DFT results

formula  space group  theory  result
Zn2AgBa  Fm-3m, cubic  DFT-PBEsol  unit-cell volume (Z = 4) 365.4 Å³
Al2MgO4  Imma, orthorhombic  DFT (r2SCAN)  conventional cell volume 259.6 Å³; number of formula units Z 4
K3Mo10O30  C2/m  vdW-DF3-opt2  cell volume V (Z = 2) 1207 Å³
AlGa3N4  Pm-3m  CHGNet 0.3.0 (machine-learned potential)  conventional cell volume 76.18 Å³; number of formula units Z 1
Be2LiKF6  P42/nnm, tetragonal  r2SCAN+rVV10  volume of the conventional unit cell 774.8 Å³; number of formula units Z 4
BaSrCuAg  F-43m  DFT (LDA)  volume of the conventional unit cell 433.2 Å³; number of atoms in the cell 16
Al4Tl2Te9  C2/m, monoclinic  r2SCAN+rVV10  volume of the conventional unit cell (30 atoms) 950.7 Å³
PbCdS2  R-3m  DFT-PBEsol  unit cell volume (hexagonal axes, 12 atoms) 270.3 Å³
Cs3Nb8O12  I4mm  DFT-PBEsol  unit-cell volume 692.3 Å³; number of atoms in the cell 46
pyrite-type NiS2  Pa-3  PET-OMat-S (machine-learned potential)  cell volume V 177.1 Å³; number of formula units Z 4; volume per atom 14.76 Å³
Cs3NF6  P-1, triclinic  DFT (r2SCAN)  cell volume 459.0 Å³; number of formula units Z 2
In4Ag5  I4/mmm, tetragonal  PET-OMAD-S (machine-learned potential)  unit cell volume (18 atoms) 347.1 Å³